Simulation summary

r2SCAN meta-GGA gives the 99Ru Mössbauer spectrum of Ru<sub>5</sub>ZnZr<sub>6</sub> in Immm a ⟨δ⟩ relative to Ru metal of 0.00 mm/s.
r2SCAN meta-GGA predicts that the 99Ru Mössbauer spectrum of Ru<sub>6</sub>SnZr<sub>5</sub> in Immm has a ⟨δ⟩ relative to Ru metal of -0.21 mm/s.
r2SCAN meta-GGA predicts that the 99Ru Mössbauer spectrum of Ru<sub>6</sub>Y<sub>5</sub>Zr in Immm has a ⟨δ⟩ relative to Ru metal of -0.17 mm/s.
r2SCAN meta-GGA predicts that the 99Ru Mössbauer spectrum of LaRu<sub>2</sub>Si<sub>4</sub>Y in Pm has a ⟨δ⟩ relative to Ru metal of -0.25 mm/s.
r2SCAN meta-GGA gives the 99Ru Mössbauer spectrum of B<sub>4</sub>La<sub>2</sub>Ru<sub>5</sub> in Fmmm a ⟨δ⟩ relative to Ru metal of -0.13 mm/s.
r2SCAN meta-GGA gives the 99Ru Mössbauer spectrum of La<sub>3</sub>Ru<sub>2</sub>Y in C2/m a ⟨δ⟩ relative to Ru metal of 0.28 mm/s.